Calculated properties

r2SCAN run on LaNi₄In (Cmmm, orthorhombic) finished: mean Bader basin volume (La) = 20.5 Å³, mean Bader basin volume (Ni) = 14.0 Å³, mean Bader basin volume (In) = 18.5 Å³
r2SCAN run on V17Mn3Si12 (Amm2) finished: mean Bader basin volume (V) = 10.4 Å³, mean Bader basin volume (Mn) = 11.5 Å³, mean Bader basin volume (Si) = 16.2 Å³